Q: What does r²SCAN give for orthorhombic ordered In<sub>0.4</sub>Ga<sub>0.6</sub> in Fdd2?
A: The energy above hull is 74 meV/atom, the cohesive energy is 2.59 eV/atom, the states at Fermi level is 0.38 per eV per atom, the unenhanced Sommerfeld coefficient is 0.89 mJ/(mol K²) and the density is 6.69 g/cm³.

Task: estimate the PBEsol+DMFT result for trigonal Ti<sub>2</sub>CN in P3m1.
Answer: electronic heat capacity coefficient γ 3.028 mJ/(mol K²)

Q: What does r²SCAN give for tetragonal Ba<sub>2</sub>Sr<sub>2</sub>Cu in P4/mmm?
A: The energy above hull is 66 meV/atom, the cohesive energy is 2.29 eV/atom, the states at Fermi level is 0.91 per eV per atom, the unenhanced Sommerfeld coefficient is 10.65 mJ/(mol K²) and the density is 3.38 g/cm³.

Q: What does PET-OMAD-S (machine-learned potential) give for cubic Nb<sub>3</sub>Ru in Fm-3m?
A: The lowest optical phonon at the zone centre (negative if imaginary) is 187.5 cm⁻¹, the mean linear thermal expansion coefficient at 300 K is 7.085 10⁻⁶/K, the mean Grüneisen parameter at 300 K is 1.781, the heat capacity at constant pressure at 300 K is 94.88 J/(mol K) and the entropy at 298.15 K is 123.28 J/(mol K).

Q: What does r²SCAN give for TiNbFe4 in P-3m1?
A: The energy above hull is 9 meV/atom, the cohesive energy is 5.08 eV/atom, the states at Fermi level is 0.76 per eV per atom, the unenhanced Sommerfeld coefficient is 10.74 mJ/(mol K²) and the density is 7.45 g/cm³.

Task: estimate the r²SCAN+U result for MgFeSiO4 in Pnma.
Answer: vibrational entropy (50 K) 3.5 J/(mol K), vibrational entropy (100 K) 20.3 J/(mol K), vibrational entropy (200 K) 66.5 J/(mol K), vibrational entropy (298 K) 109.2 J/(mol K), vibrational entropy (600 K) 207.9 J/(mol K) and vibrational entropy (1000 K) 291.2 J/(mol K)

Task: estimate the r²SCAN result for tetragonal AgAu<sub>9</sub>In<sub>2</sub> in P4/mmm.
Answer: energy above hull 16 meV/atom, cohesive energy 3.30 eV/atom, states at Fermi level 0.28 per eV per atom, unenhanced Sommerfeld coefficient 7.9 mJ/(mol K²), density 16.16 g/cm³ and formation energy with spin-orbit coupling -0.096 eV/atom

Task: estimate the PBEsol+DMFT result for L21 HfPd<sub>2</sub>Al.
Answer: electronic heat capacity coefficient γ 5.360 mJ/(mol K²)

Task: estimate the PBEsol+DMFT result for tetragonal MnAlSi in I4/mmm.
Answer: electronic heat capacity coefficient γ 7.272 mJ/(mol K²)

Task: estimate the r²SCAN result for rhombohedral ordered Hf<sub>0.8</sub>Zr<sub>0.2</sub> in R-3m.
Answer: energy above hull 94 meV/atom, cohesive energy 6.14 eV/atom, states at Fermi level 1.41 per eV per atom, unenhanced Sommerfeld coefficient 3.32 mJ/(mol K²), density 11.83 g/cm³ and formation energy with spin-orbit coupling 0.083 eV/atom

Task: estimate the r²SCAN result for tetragonal Ag<sub>9</sub>Ga<sub>2</sub>Sn in P4/mmm.
Answer: energy above hull 45 meV/atom, cohesive energy 2.86 eV/atom, states at Fermi level 0.31 per eV per atom, unenhanced Sommerfeld coefficient 8.8 mJ/(mol K²), density 9.67 g/cm³ and formation energy with spin-orbit coupling 0.034 eV/atom

Q: What does r²SCAN give for tetragonal SrMg<sub>2</sub>Si<sub>2</sub> in I4/mmm?
A: The energy above hull is 0.0 meV/atom, the cohesive energy is 3.29 eV/atom, the states at Fermi level is 0.22 per eV per atom, the unenhanced Sommerfeld coefficient is 2.60 mJ/(mol K²) and the density is 2.83 g/cm³.

Q: What does r²SCAN+DMFT at 600 K with a fixed double counting give for cubic TiWMn<sub>2</sub> in Fm-3m (double counting: fixed, bands: r2scan, kelvin: 600)?
A: The magnetic ions' share of the states at the poorer edge of the gap by DMFT, taken as 0 if there is no gap or a wide band sets it is 0.00 % and the electronic heat capacity coefficient by DMFT is 2.8 mJ/(mol K²).

Q: What does r²SCAN give for monoclinic Ti<sub>2</sub>PtSi<sub>2</sub> in C2/m?
A: The energy above hull is 86 meV/atom, the cohesive energy is 5.75 eV/atom, the states at Fermi level is 0.58 per eV per atom, the unenhanced Sommerfeld coefficient is 6.85 mJ/(mol K²), the density is 7.63 g/cm³ and the formation energy with spin-orbit coupling is -0.868 eV/atom.

Q: What does r²SCAN give for tetragonal Pd<sub>2</sub>CuAl<sub>4</sub> in P4/mmm?
A: The energy above hull is 39 meV/atom, the cohesive energy is 4.38 eV/atom, the states at Fermi level is 0.28 per eV per atom, the unenhanced Sommerfeld coefficient is 4.62 mJ/(mol K²) and the density is 6.03 g/cm³.

Task: estimate the r²SCAN result for Sr2PtGe2 in C2/m.
Answer: energy above hull 52 meV/atom, cohesive energy 4.24 eV/atom, states at Fermi level 0.37 per eV per atom, unenhanced Sommerfeld coefficient 4.40 mJ/(mol K²), density 6.63 g/cm³ and formation energy with spin-orbit coupling -0.822 eV/atom